Simulation summary

Compound	Symmetry	Theory	Calculated band gap [eV]
InGaAlPAs2	Cm, #8	HSEsol	1.71